olivine-type Mg2S4Si [Pnma] (at a temperature of 300 K) was studied in r2SCAN, where its cubic forces at classical thermal displacements percent of harmonic equals 16, its four phonon percent of heat carrying phonons scattering equals 5 and its tunnelling percent of conductivity equals 9.
Within r2SCAN + spin-orbit coupling, orthorhombic CaGeSe2 [Pmc21] is found to have a valence spin splitting of 20 meV and a conduction spin splitting of 21 meV.
cubic CoLa6Pb2 [Fm-3m] was studied in r2SCAN, where its density equals 7.63 g/cm³, its energy above competing phases equals 7 meV/atom, its cohesive energy equals 4.25 eV/atom and its states at Fermi level equals 0.60 per eV per atom.
rhombohedral AlLuO6Sc2 [R3] was studied in PBEsol, where its bulk modulus equals 189 GPa.